Task: estimate the r2SCAN+U result for CuMnVO<sub>4</sub> (#63).
Answer: energy above hull (E<sub>hull</sub>) 25 meV per atom and density ρ 4.79 g/cm^3

Task: estimate the r2SCAN+U+rVV10 result for IrVI<sub>6</sub> (#162).
Answer: energy above hull (E<sub>hull</sub>) 34 meV per atom, density ρ 6.04 g/cm^3 and DFT+SOC formation energy -0.337 eV atom⁻¹

Q: What does r2SCAN+U give for Ni5Sb(PO4)6 (R3)?
A: The energy above hull (E<sub>hull</sub>) is 115 meV per atom, the density ρ is 3.81 g/cm^3 and the DFT+SOC formation energy is -1.885 eV atom⁻¹.

Task: estimate the r2SCAN result for BaCu2SiSeS3 (P1).
Answer: energy above hull (E<sub>hull</sub>) 36 meV per atom, cohesive energy E<sub>c</sub> 4.26 eV atom⁻¹ and density ρ 4.23 g/cm^3